Calculated properties

* tetragonal Tl$_2$AgF$_6$ [P4$_2$/mnm, No. 136]: DFT-r2SCAN field gradient Vzz (Tl) 10.1 ×10²¹ V/m², field gradient's asymmetry (Tl) 0.00, field gradient Vzz (Ag) 2.45 ×10²¹ V/m², field gradient's asymmetry (Ag) 0.29
* cubic ordered Hf$_{0.25}$Zr$_{0.75}$C [Pm$\bar{3}$m, No. 221]: PBEsol with spin–orbit coupling resistivity rise at 300 K 0.52 % per K, resistivity at 77 K 0.91 μΩ cm, resistivity of 8nm wire along best of three axes at 300 K 47 μΩ cm, current weighted mean free path at 300 K 23 nm, Drude lifetime at 300 K 31 fs, electronic thermal conductivity by Wiedemann Franz at 300 K 44 W/(m K)
* rhombohedral Au$_2$SiSb [R$\bar{3}$m, No. 166]: DFT-r2SCAN states at the Fermi level 0.37 per eV per atom
* tetragonal Nb$_2$CrB$_2$ [P4/mbm, No. 127], neutral point defect $\mathrm{V_{B}}$, B-rich conditions: DFT-r2SCAN unrelaxed formation energy 3.36 eV, change of net moment 1.9 μB
* tetragonal Ti$_4$CoBi$_2$ [I4/mcm, No. 140]: DFT-r2SCAN states at the Fermi level 0.38 per eV per atom
* orthorhombic Cu$_2$GeO$_3$ [Imm2, No. 44]: DFT-HSE06 (remark: doubtful: it relaxed to a cell whose proportions differ from the given one's by over 8%) volume 12.4 Å³/atom
* triclinic Bi$_4$O$_7$ [P$\bar{1}$, No. 2], T = 300 K: DFT-r2SCAN median free path (heat carriers) 2.8 nm, median speed (heat carriers) 1.6 km/s, median lifetime (heat carriers) 2.3 ps
* Cs2LiVS4 [Fddd]: r²SCAN+rVV10 electrons per atom (filled shells, Cs 5p) 6.0, band centre from the valence band top (filled shells, Cs 5p) -7.38 eV, electrons per atom (filled shells, V 3d) 3.7, band centre from the valence band top (filled shells, V 3d) -2.12 eV, electrons per atom (filled shells, S 3p) 4.8, band centre from the valence band top (filled shells, S 3p) -1.58 eV
* orthorhombic CeCrS$_3$ [Pnma, No. 62]: r²SCAN+U and PBEsol+U static dielectric constant 22.6
* tetragonal FeAl$_2$Ge [P4$_2$/mnm, No. 136], (111) surface plane: DFT-r2SCAN surface energy 1.16 J/m2
* LaZrIn6 [P4/mmm]: DFT-r2SCAN electrons per atom (filled shells, La 5d) 2.5, band centre from the Fermi level (filled shells, La 5d) -2.35 eV, electrons per atom (filled shells, La 4f) 0.2, band centre from the Fermi level (filled shells, La 4f) -1.11 eV, electrons per atom (filled shells, Zr 4d) 3.2, band centre from the Fermi level (filled shells, Zr 4d) -1.99 eV
* rhombohedral Co$_3$Ga$_2$Ge$_2$ [R$\bar{3}$m, No. 166]: PET-OMat-S (machine-learned potential) formation energy -0.24 eV/atom